Simulation summary

Q: What does r2SCAN give for SrPd11Si in C2/m?
A: The interband ε2 (3 eV) is 12 and the interband ε2 (5 eV) is 4.8.